- Sr2AuP (strontium gold phosphide) [No. 160]: r²SCAN+rVV10 electron effective mass m* 0.42 m₀